Computed values

| crystal | symmetry | theory | result |
|---|---|---|---|
| B2 MnPd | Pm-3m | PBEsol | unit cell volume (2 atoms) 28.37 Å³ |
| InTeI | P2_1/c | optB86b-vdW | unit cell volume (12 atoms) 463.9 Å³ |
| W4C3 | Cmmm | r2SCAN | volume of the unit cell (14 atoms) 157.3 Å³; volume per atom 11.23 Å³ |
| ThAu2 | P6/mmm | r2SCAN | cell volume V 68.19 Å³; number of atoms in the cell 3 |
| ZnBaSb2 | I4/mmm | r2SCAN | volume of the conventional unit cell (Z = 4) 485.4 Å³ |
| MoBr3 | R-3 | r2SCAN | unit cell volume (hexagonal axes) 715.4 Å³; number of formula units Z 6 |
| Ruddlesden–Popper Zr2Ba3O7 | - | PBEsol | unit cell volume (24 atoms) 378.4 Å³ |
| Ag3Pd2Ca | P6/mmm | r2SCAN | volume of the conventional unit cell 116.8 Å³; number of formula units Z 1 |
| Pb5Se7 | C2/m | SOGGA11 | unit cell volume (24 atoms) 665.1 Å³; volume per atom 27.71 Å³ |
| HfTiMoPt | I4/mmm | PBEsol | cell volume V 263.8 Å³; number of atoms in the cell 16 |
| NaSbSeTe | P3m1 | PBEsol | unit cell volume 133.9 Å³; number of formula units Z 1 |
| FeSc2C2 | I4/mmm | r2SCAN | conventional cell volume (10 atoms) 133.5 Å³ |